Computed values

crystal & space group & case & method & remark & result \\
\hline
Nb2B3 & #63 & 600 K & DFT (r2SCAN) & metallic, and in good metals electrons carry most of the heat; by r2SCAN, their part is 62 W/(m K) at 300 K; the lattice part leaves out scattering by electrons, so may be too high & κL along a 26 W/(m K); LTC along the b-axis 17 W/(m K); c-axis lattice thermal conductivity 31 W/(m K) \\
Cu3Sr2Si2 & #12 & - & DFT (r2SCAN) & - & Sr-site Vzz 10.2 ×10²¹ V/m²; asymmetry parameter of the electric field gradient at Sr 0.46; magnitude of e²qQ/h at the Sr site 75.4 MHz; highest ν_NQR(Sr) 12.3 MHz; Si-site Vzz 2.66 ×10²¹ V/m²; asymmetry parameter of the electric field gradient at Si 0.16 \\
molybdenite (moly disulfide) & #194 & gadolinium incorporated on the molybdenum sublattice (Gd_Mo) & DD-RSH-CAM & further charges may be stable; 4f levels left out & trap level Et − Ev (1−/0) 0.10 eV; trap depth Ec − Et (1−/0) 1.38 eV \\
Ag2Ba & #191 & - & DFT (r2SCAN) & - & 450 nm reflectance 52 %; 550 nm reflectance 58 %; 633 nm reflectance 59 %; 650 nm reflectance 59 % \\
Cr2AlGa2La3O12 & #142 & temperature: 300 & DFT (r2SCAN) & without scattering by spins & phonon thermal conductivity κph in the direction where it is highest, from the Boltzmann equation with r2SCAN at 300 K 9.33 W/(m K); average LTC at 300 K excluding isotope scattering, from r2SCAN Boltzmann transport calculations 8.77 W/(m K); r2SCAN-BTE κl ∥ a at 300 K 8.47 W/(m K); lattice contribution to the thermal conductivity along b at 300 K (Boltzmann transport, r2SCAN meta-GGA) 8.47 W/(m K); κph ∥ c (300 K, BTE, r2SCAN) 9.33 W/(m K) \\
KScGeTe3 & P21/m & - & r2SCAN+rVV10 & - & magnitude of e²qQ/h at the Sc site 3.97 MHz; highest ν_NQR(Sc) 0.820 MHz; Ge-site Vzz -5.54 ×10²¹ V/m²; asymmetry parameter of the electric field gradient at Ge 0.48; magnitude of e²qQ/h at the Ge site 26.3 MHz; highest ν_NQR(Ge) 4.29 MHz \\
Bi4Ag3Y3 & #220 & - & r2SCAN+rVV10 & - & ratio of bulk to shear moduli (K/G) 2.04; longitudinal sound velocity 3.56 km s⁻¹; vt 1.94 km s⁻¹; average speed of sound 2.16 km s⁻¹; Debye temperature 218 K; theoretical minimum κL 0.48 W/(m K) \\
Sn3InCo & #12 & - & DFT (r2SCAN) & - & V/N 22.3 Å³/atom \\